DFT results

MgHg4SeTe4 (Imm2) | hybrid DFT (HSE06) | theoretical band-gap energy 0.32 eV